{"formula": "Sc2O2S", "sg": "P63/mmc", "case": "interstitial S", "xc": "r²SCAN with HSE06 band edges", "zero-phonon line for electron capture in charge state +1 [eV]": 2.46, "structural relaxation energy after a defect of charge +1 captures an electron [eV]": 0.54, "photoluminescence peak energy for radiative recombination of a conduction-band electron with the defect in charge state +1 [eV]": 1.92, "free-to-bound emission linewidth at 300 K (electron capture in charge state +1) [eV]": 0.45}
{"formula": "BiTlF6", "sg": "R-3", "xc": "PBE0", "calculated smallest direct gap [eV]": 5.091}
{"formula": "BiPtZn", "sg": "F-43m", "xc": "r2SCAN", "per-atom electron population of the occupied Pt(5d) states": 9.2, "occupied Pt 5d band center relative to the Fermi level [eV]": -3.53, "per-atom electron population of the occupied Zn(3d) states": 10, "occupied Zn 3d band center relative to the Fermi level [eV]": -7.38, "per-atom electron population of the occupied Bi(6s) states": 1.9, "occupied Bi 6s band center relative to the Fermi level [eV]": -11.32}
{"formula": "BaIrBi3", "sg": "Pmn21", "xc": "r²SCAN+rVV10", "EFG tensor eigenvalue Vzz for Ba [×10²¹ V/m²]": -6.44, "Ba-site field-gradient asymmetry parameter": 0.77, "magnitude of the Ba quadrupole coupling constant [MHz]": 36.8, "highest pure quadrupole resonance frequency of barium [MHz]": 20.1}
{"formula": "AgBi6O20P4", "sg": "P-1", "xc": "HSE06", "calculated smallest direct band-gap energy Eg,dir [eV]": 1.93}
{"formula": "Ba2BiInSe5", "sg": "Cmc21", "case": "Bi vacancy", "xc": "HSE06", "remark": "further charges may be stable", "transition level ε(+1/+3) measured down from the CBM [eV]": 1.57, "transition level ε(-1/+1) measured from the VBM [eV]": 0.90, "transition level ε(-1/+1) measured down from the CBM [eV]": 0.88, "transition level ε(-3/-1) measured from the VBM [eV]": 1.03, "transition level ε(-3/-1) measured down from the CBM [eV]": 0.75}
{"formula": "La3MnSb", "sg": "P4mm", "xc": "r2SCAN", "wavenumber of the lowest-lying optical phonon at the Brillouin zone centre (negative if imaginary) [1/cm]": -111.5}
{"formula": "CsF6SrV", "sg": "Imma", "xc": "r²SCAN+U", "E_above_hull [meV/atom]": 18, "calculated density [g/cm^3]": 4.03}